First-principles data

We ran r²SCAN on intermetallic La4Ni2Au in Cc and found that its mean Bader basin volume V_Bader of La is 25.4 Å3, its mean Bader basin volume V_Bader of Ni is 24.9 Å3 and its mean Bader basin volume V_Bader of Au is 32.3 Å3.

We ran r²SCAN on the iridium tin boride Ir6Sn5B2 in P-62m and found that its mean Bader basin volume V_Bader of Ir is 19.2 Å3, its mean Bader basin volume V_Bader of Sn is 17.4 Å3 and its mean Bader basin volume V_Bader of B is 6.1 Å3.

We ran r2SCAN+rVV10 and r2SCAN on InPSe2S2 in C2 and found that its largest longitudinal piezoelectric stress constant is 0.21 C m⁻², its piezoelectric coefficient d33 maximized over crystal orientation is 6.2 pC/N, its maximum shear piezoelectric charge constant is 17.2 pC/N, its absolute value of the hydrostatic piezoelectric charge coefficient is 1.9 pC/N, its maximum g33 over all directions is 70.1 mV m/N and its (k_t²)_max is 1.1 %.

We ran r2SCAN+rVV10 on C5H2Cl3N in P21/c and found that its enthalpy of formation is -0.1 eV atom⁻¹.

We ran r²SCAN on the 99Ru Mössbauer effect in intermetallic RuPdZnGa in Pmmm and found that its Ru Mössbauer isomer shift with respect to ruthenium metal is -0.66 mm/s, its Mössbauer quadrupole coupling of ruthenium is 0.21 mm/s, its electric field gradient Vzz at Ru is 2.75 ×10²¹ V/m² and its (Vxx − Vyy)/Vzz at the Ru site is 0.98.

When intermetallic VCrZn4 in F-43m is calculated with r²SCAN, the ħω_p (intraband, unscreened) is 2.56 eV, the first (lowest) plasmon energy is 14.12 eV, the solar-weighted absorptance of an optically thick sample is 49 %, the luminous transmittance of a 10 nm thick film is 14 % and the average interband ε₂ between 800 and 2500 nm is 12.

When the lithium yttrium tantalum oxide LiY2TaO6 in R3 is calculated with r²SCAN, the electric field gradient Vzz at Li is 0.177 ×10²¹ V/m², the (Vxx − Vyy)/Vzz at the Li site is 0.00, the Li NQCC (absolute value) is 0.171 MHz, the frequency of the uppermost Li NQR line is 0.086 MHz, the electric field gradient Vzz at Ta is 9.16 ×10²¹ V/m² and the (Vxx − Vyy)/Vzz at the Ta site is 0.00.

We ran r²SCAN on Sc7AsS5 in Cmcm and found that its partial DOS of Sc 3d states at EF per eV and Sc atom is 0.81, its partial DOS of As 4s states at EF per eV and As atom is 0.006, its partial DOS of As 4p states at EF per eV and As atom is 0.044 and its partial DOS of S 3p states at EF per eV and S atom is 0.052.